| compound | functional | shortest distance across [Å] | interface dipole [eV] |
|---|---|---|---|
| trigonal GeO2(10-10) with a ZrSi2(001) overlayer | r²SCAN+rVV10 | 1.68 | -0.32 |
| SrIn2P2(0001) with an Y3Ge4(001) overlayer | r²SCAN+rVV10 | 2.68 | -1.14 |